Calculated properties

formula, symmetry, case, method, remark, energy with respect to the ferromagnetically initialized state [meV per Ni atom]
L12 PtNi₃, Pm-3m, spin polarisation off, HSE06 hybrid DFT, doubtful: it includes the strain energy of another functional's geometry, 406.2